DFT results

- MnB4 (Pnnm), (100) surface, ending in half a plane of Mn over B: r2SCAN work function φ 4.82 eV
- GeMn2, (10-10)-oriented slab, approximately 14 Å thick: HSEsol (remark: doubtful) work function φ 4.22 eV
- Sn2V, (0001)-oriented slab, approximately 7 Å thick: WC work function φ 4.12 eV
- La2Pd4Cu3 (Cmce), (041) surface: r2SCAN work function φ 3.59 eV
- (201) HfN4Y3 surface (Cmmm), N termination above Y3HfN2: r2SCAN work function φ 1.74 eV
- (100) AuLaSiZn2 surface (Imm2), 12.7-Å-thick slab: LDA work function φ 4.08 eV
- Ti3Cu3O (Fd-3m), (100) surface, ending in Cu2O2 over 2 Cu: r2SCAN work function φ 4.14 eV
- Y3Pt2Ga9 (Immm), (011) surface, ending in half a plane of Ga over Ga and Y: r2SCAN work function φ 4.01 eV
- (110) Al5Ti4 surface (I4/mmm), 6.1-Å-thick slab: r2SCAN work function φ 4.43 eV
- (10-10) CGa2Mo2 surface (P6_3/mmc): r2SCAN work function φ 4.28 eV
- (110) Fe4NbTi surface (F-43m), TiNbFe2 termination above 2 Fe: r2SCAN work function φ 4.12 eV
- Zr4InC2 (P63/mmc), (10-11) surface: r2SCAN work function φ 3.56 eV
- (001) AgS2 surface (Pa-3), 15.3-Å-thick slab: HSE06 (remark: doubtful) work function φ 5.51 eV
- (010) CuRh5 surface (C2/m), 3.8-Å-thick slab: WC work function φ 4.92 eV
- (210) AlMn3 surface (Fm-3m): r2SCAN work function φ 4.11 eV
- (10-12) AsY surface (P6_3/mmc): r2SCAN work function φ 2.89 eV